DFT results

DFT (r2SCAN) predicts that RhCa (Pm-3m) has a crystallographic density D_x of 6.09 g cm⁻³, a cohesive energy per atom of 4.03 eV/atom and a DOS at the Fermi level of 0.534 per eV per atom.
DFT (r2SCAN) gives SrMn2Bi2 (P-3m1) a crystallographic density D_x of 6.79 g cm⁻³ and a cohesive energy per atom of 3.03 eV/atom.
DFT (r2SCAN) predicts that CoW6P2 (P-4m2) has a crystallographic density D_x of 15.49 g cm⁻³, an E_hull (compound itself excluded from the hull) of 32 meV/atom, a cohesive energy per atom of 6.77 eV/atom and a DOS at the Fermi level of 0.49 per eV per atom.
DFT (r2SCAN) predicts that chalcopyrite BeSiP2 has a crystallographic density D_x of 2.46 g cm⁻³, an E_hull (compound itself excluded from the hull) of -153 meV/atom and a cohesive energy per atom of 4.26 eV/atom.
r2SCAN+U gives FeMnF6 (P21/c) a crystallographic density D_x of 3.73 g cm⁻³.
r2SCAN+rVV10 predicts that Be5CP2 (I-4m2) has a crystallographic density D_x of 2.35 g cm⁻³, an E_hull (compound itself excluded from the hull) of 140 meV/atom and a cohesive energy per atom of 4.46 eV/atom.
r2SCAN+U predicts that FeClF2 (P4/mmm) has a crystallographic density D_x of 3.05 g cm⁻³ and an E_hull (compound itself excluded from the hull) of 65 meV/atom.
r2SCAN+rVV10 predicts that NbOBr2 (C2) has a crystallographic density D_x of 4.89 g cm⁻³, an E_hull (compound itself excluded from the hull) of -40 meV/atom and a cohesive energy per atom of 4.92 eV/atom.
DFT (r2SCAN) gives Ac2AgGa7 (P-4m2) a crystallographic density D_x of 8.09 g cm⁻³, an E_hull (compound itself excluded from the hull) of -3 meV/atom, a cohesive energy per atom of 3.53 eV/atom and a DOS at the Fermi level of 0.20 per eV per atom.
r2SCAN+rVV10 gives AlFeBr6 (R3) a crystallographic density D_x of 4.32 g cm⁻³, an E_hull (compound itself excluded from the hull) of -1 meV/atom and a cohesive energy per atom of 3.16 eV/atom.
DFT (r2SCAN) predicts that cubic NiP2 (Pa-3) has a crystallographic density D_x of 4.98 g cm⁻³, an E_hull (compound itself excluded from the hull) of 10 meV/atom, a cohesive energy per atom of 4.23 eV/atom and a DOS at the Fermi level of 0.06 per eV per atom. In experiments on it, the density is 4.86 g/cm³ (pyrite, 298 K).
DFT (r2SCAN) predicts that MnW8Nb (R3m) (non-spin-polarized) has a crystallographic density D_x of 17.22 g cm⁻³, a cohesive energy per atom of 7.26 eV/atom and a DOS at the Fermi level of 0.44 per eV per atom.
DFT (r2SCAN) gives Li2ZrV2O5 (C2/c) a crystallographic density D_x of 4.96 g cm⁻³ and a cohesive energy per atom of 5.93 eV/atom.
r2SCAN+rVV10 gives Mn2PN3 (P1) a crystallographic density D_x of 4.49 g cm⁻³ and a cohesive energy per atom of 4.69 eV/atom.
DFT (r2SCAN) predicts that CuAl2-type Cr2B has a crystallographic density D_x of 6.88 g cm⁻³, an E_hull (compound itself excluded from the hull) of 65 meV/atom, a cohesive energy per atom of 4.61 eV/atom and a DOS at the Fermi level of 0.71 per eV per atom. As measured, it has a density of 6.53 g/cm³ (tetragonal).
DFT (r2SCAN) predicts that TaHf2LuO8 (P2) has a crystallographic density D_x of 9.40 g cm⁻³, an E_hull (compound itself excluded from the hull) of 51 meV/atom and a cohesive energy per atom of 7.59 eV/atom.
r2SCAN+D4 predicts that Ga3Cu2Se4Br3 (Pm) has a crystallographic density D_x of 4.46 g cm⁻³ and an E_hull (compound itself excluded from the hull) of 34 meV/atom.
DFT-PBE predicts that Ir2LaSi (I41/amd) has a crystallographic density D_x of 11.92 g cm⁻³, an E_hull (compound itself excluded from the hull) of -65 meV/atom, a cohesive energy per atom of 6.84 eV/atom and a DOS at the Fermi level of 0.36 per eV per atom.
r2SCAN+U gives TiFe2O4 (C2/c) a crystallographic density D_x of 4.74 g cm⁻³ and an E_hull (compound itself excluded from the hull) of 20 meV/atom. In experiments on TiFe2O4 (ulvöspinel, Fd-3m), the density is 4.78 g/cm³ (specific gravity of mineral).
DFT (r2SCAN) predicts that ordered Na0.5Li1.5Te (Pmn21) has a crystallographic density D_x of 3.59 g cm⁻³, an E_hull (compound itself excluded from the hull) of 34 meV/atom and a cohesive energy per atom of 2.88 eV/atom.
DFT (r2SCAN) predicts that CoBa2TlO5 (P4/mmm) has a crystallographic density D_x of 7.45 g cm⁻³, an E_hull (compound itself excluded from the hull) of 117 meV/atom and a cohesive energy per atom of 4.62 eV/atom.
r2SCAN+rVV10 gives CuAgLu2Te4 (P3m1) a crystallographic density D_x of 7.50 g cm⁻³, an E_hull (compound itself excluded from the hull) of 41 meV/atom and a cohesive energy per atom of 4.27 eV/atom.
DFT-PBE predicts that Ni2Er7Te2 (Imm2) has a crystallographic density D_x of 9.08 g cm⁻³, an E_hull (compound itself excluded from the hull) of -11 meV/atom and a DOS at the Fermi level of 0.79 per eV per atom.
DFT (r2SCAN) gives Sn4Co4Pa3Th (C2) (non-spin-polarized) a crystallographic density D_x of 10.30 g cm⁻³, a cohesive energy per atom of 5.15 eV/atom and a DOS at the Fermi level of 0.687 per eV per atom.